DFT results

formula  theory  result
NbAs(001)/AlGaAs2(001) [zincblende (100)] junction  r²SCAN+rVV10  shortest interfacial contact distance 2.61 Å
Ti3B4(001)/Na2Te(110) junction, fit 2  r²SCAN+rVV10  shortest interfacial contact distance 2.96 Å; interface dipole 1.62 eV